With GFN1-xTB (tight binding), we obtain for trigonal ordered Sn$_{0.5}$Si$_{4.5}$C (P3) a cell volume V of 218.4 Å³ and a number of atoms in the cell of 12. Calculations on trigonal Ga$_{2}$MgRh$_{2}$Y (P$\bar{3}$m1) with MS0 yield a unit cell volume of 104.5 Å³ and a number of formula units Z of 1. With r²SCAN, we obtain for tetragonal Hf$_{2}$IrZr (P4/mmm) a volume of the conventional unit cell (4 atoms) of 79.40 Å³. With r2SCAN+rVV10, we obtain for triclinic Cs$_{3}$S$_{4}$Se (P$\bar{1}$) a volume of the unit cell of 591.0 Å³ and a number of formula units Z of 2. With PBE+D3(BJ), we obtain for WMoS2Se2 (P3m1) a volume of the conventional unit cell of 110.9 Å³, a number of formula units Z of 1 and a volume per atom of 18.49 Å³. Calculations on monoclinic Bi$_{2}$CoFeO$_{6}$ (Cm) with r2SCAN+U yield a unit cell volume (20 atoms) of 266.4 Å³ and a volume per atom of 13.32 Å³. Calculations on orthorhombic B$_{2}$CoMo (Pnma) with GGA-PBEsol yield a unit-cell volume (Z = 4) of 144.0 Å³. With GGA-PBE, we obtain for monoclinic Ga$_{2}$N$_{3}$Y (P2$_{1}$/m) a volume of the conventional unit cell of 161.8 Å³ and a number of formula units Z of 2. Calculations on orthorhombic GeSn (Pmma) with GFN1-xTB (tight binding) yield a volume of the unit cell of 113.2 Å³ and a number of formula units Z of 2. With LDA, we obtain for HfPtSSe3 (Pm) a unit cell volume of 125.0 Å³ and a number of atoms in the cell of 6. With GGA-PBE, we obtain for HfO2 (P42/nmc) a unit cell volume (Z = 2) of 68.02 Å³. With PET-OMat-S (machine-learned potential), we obtain for tetragonal ordered Cd$_{0.25}$Mg$_{0.25}$Zn$_{0.5}$Se (P$\bar{4}$2m) a conventional cell volume of 207.4 Å³, a number of atoms in the cell of 8 and a volume per atom of 25.93 Å³. Calculations on monoclinic Se$_{11}$Te (C2) with rVV10 yield a volume of the unit cell of 659.5 Å³ and a number of formula units Z of 2. Calculations on orthorhombic GaNd$_{3}$O$_{6}$ (Cmc2$_{1}$) with HSE yield a unit cell volume of 595.6 Å³, a number of atoms in the cell of 40 and a volume per atom of 14.89 Å³. With GGA-PBEsol, we obtain for monoclinic FrRbS$_{3}$Se (Cm) a cell volume of 366.1 Å³ and a number of formula units Z of 2. With HISS, we obtain for orthorhombic AgMn$_{2}$Pt (F222) a volume of the conventional unit cell of 264.3 Å³ and a number of atoms in the cell of 16. With SCAN, we obtain for hexagonal AsC$_{2}$SbTa$_{4}$ (P$\bar{6}$m2) a unit cell volume (Z = 1) of 117.9 Å³. Calculations on tetragonal Al$_{4}$W (I4/m) with HSE yield a unit cell volume (Z = 2) of 151.7 Å³. With r²SCAN, we obtain for trigonal Mn$_{6}$S$_{9}$Sc$_{2}$ (P$\bar{3}$1m) a cell volume (Z = 1) of 314.3 Å³. With r2SCAN+rVV10, we obtain for trigonal F$_{2}$MnP$_{9}$ (P$\bar{3}$m1) a cell volume V of 462.7 Å³ and a number of formula units Z of 2. With HSE, we obtain for CsRbBr2F2 (I4mm) a unit cell volume of 358.5 Å³, a number of atoms in the cell of 12 and a volume per atom of 29.88 Å³. With PET-OMat-S (machine-learned potential), we obtain for V3Ni2 (Fmmm) a volume of the unit cell of 243.7 Å³, a number of formula units Z of 4 and a volume per atom of 12.18 Å³. Calculations on Rb2PdF5 (P4/mmm) with HSE12s yield a conventional cell volume of 158.3 Å³ and a number of formula units Z of 1. Calculations on triclinic Ag$_{2}$AlBSeTe$_{3}$ (P1) with r²SCAN yield a cell volume V of 207.9 Å³ and a number of formula units Z of 1.